DFT results

According to r2SCAN, InAlMgO4 [R3m] has a volume of the conventional unit cell (hexagonal axes) of 233.9 Å³ and a number of formula units Z of 3.
At the SCAN level, RbAgO2 [Cmcm] shows a volume of the conventional unit cell (16 atoms) of 334.4 Å³ and a volume per atom of 20.90 Å³.
At the PBEsol level, ordered Cs0.5Na0.5MgAs0.5P0.5 [Imm2, #44] shows a unit cell volume (24 atoms) of 657.0 Å³.
At the r2SCAN level, Al3PSb2 [I-4m2] shows a unit cell volume (Z = 2) of 314.7 Å³.